Calculated properties

| Crystal | Symmetry | Case | Functional | Remark | Result |
|---|---|---|---|---|---|
| Li3IrH6 | Pnma | electrons | HSE06+SOC | - | thermoelectric power (TEP) at 900 K with doping of 1e+18 per cubic centimetre -618 μV/K; thermoelectric power (TEP) at 900 K with doping of 1e+19 per cubic centimetre -420 μV/K; thermoelectric power (TEP) at 900 K with doping of 1e+20 per cubic centimetre -228 μV/K; thermoelectric power (TEP) at 900 K with doping of 1e+21 per cubic centimetre -77 μV/K |
| Zn₂GaPN₄ | I4̄ | - | r2SCAN | - | root mean square atomic displacement (Zn, ∥ c, 298 K) 0.072 Å; √⟨u_⊥c²⟩ of Zn at 298 K 0.067 Å; root mean square atomic displacement (Ga, ∥ c, 298 K) 0.058 Å; √⟨u_⊥c²⟩ of Ga at 298 K 0.058 Å; root mean square atomic displacement (P, ∥ c, 298 K) 0.052 Å; √⟨u_⊥c²⟩ of P at 298 K 0.051 Å |
| Gd₂Sc₂Ga₂O | I4/mmm | - | r2SCAN | - | net magnetic moment μ 0.00 μ_B/atom |
| amorphous Si81N19 at 2.289 g/cm³ | - | - | r2SCAN+rVV10 | a learned potential made the glass | harmonic lattice specific heat C_V at 100 K 0.273 kJ/(kg K); harmonic lattice specific heat C_V at 150 K 0.445 kJ/(kg K); harmonic lattice specific heat C_V at 200 K 0.574 kJ/(kg K); harmonic lattice specific heat C_V at 250 K 0.667 kJ/(kg K); harmonic lattice specific heat C_V at 300 K 0.734 kJ/(kg K); harmonic lattice specific heat C_V at 400 K 0.820 kJ/(kg K) |
| BaSi4O9 | P-6c2 | at 600 K | r2SCAN | - | median v_g of heat-carrying phonons along the κ_max direction 2.6 km/s; median τ of heat-carrying phonons along the κ_max direction 0.90 ps |
| K2U3SnS8 | R3m | - | r2SCAN+rVV10 | - | magnetization 0.16 T |
| C₆H₁₁NO₂ | P2₁/c | - | r2SCAN+rVV10 | - | calculated direct band gap 5.11 eV |
| BaV₂As₂ | I4/mmm | - | r2SCAN | - | modulus of the vanadium nuclear quadrupole coupling e²Qq/h 0.880 MHz; highest V NQR frequency 0.189 MHz; principal EFG component V_zz at the As site 1.53 ×10²¹ V/m²; EFG asymmetry parameter η at the As site 0.00; modulus of the arsenic nuclear quadrupole coupling e²Qq/h 11.5 MHz; highest As NQR frequency 5.75 MHz |
| Ca₂Cu₂Au | C2/m | - | r2SCAN | - | spectral extent of optical hyperbolicity 0.00 eV; average interband contribution to Im(ε) in the 800–2500 nm range 35 |
| InV(BF₄)F₂ | P1 | - | r2SCAN+U+rVV10 | - | energy above hull (E_hull) 146 meV/atom; theoretical density 3.44 g/cm3 |
| Cr₂CAs | P6₃/mmc | - | r2SCAN | - | largest local spin moment inside an integration sphere 2.02 μ_B; relative energy of the lowest-lying non-altermagnetic spin structure (lowest altermagnet taken as zero) -142 meV per magnetic atom |
| Rb2PdSSe | Imm2 | - | LDA | - | calculated E_g 0.91 eV |
| V₂CrMn | P4/mmm | - | r2SCAN | - | volume scaling exponent of the magnetic moment 3.51; bulk modulus −V(∂P/∂V) 104 GPa |
| Pd₉Ga₂Bi | P4/mmm | - | r2SCAN | - | density of states at the Fermi level 0.68 per eV per atom |
| ScZrNi₂Al₄ | Amm2 | - | r2SCAN | - | ħω_max 51 meV |
| NaBiSeTe | R3m | - | mBEEF | - | calculated minimum direct energy gap 1.687 eV |